Calculated properties

When Zr<sub>4</sub>Al<sub>4</sub>C<sub>7</sub> (No. 164) is calculated with r²SCAN, the magnetic moment is 0.00 μB per formula unit. We ran r2SCAN+U on TiV<sub>9</sub>O<sub>25</sub> (No. 1) and found that its net moment per formula unit is 0.00 μB. We ran GGA-PBE on LaPt<sub>3</sub>Be<sub>2</sub> (No. 191) and found that its net moment m per formula unit is 0.00 μB. We ran r²SCAN on half-Heusler TiPtSn and found that its total spin moment is 0.00 μB/formula unit.